First-principles data

Ti(0001) on Al-ended Ti3AlC2(0001) (312 MAX structure) by r²SCAN+rVV10 → interface distance d_int 2.27 Å